According to r2SCAN+U, TaCeRa₂O₆ (C2/m) has an enthalpy of formation of -3.43 eV per atom.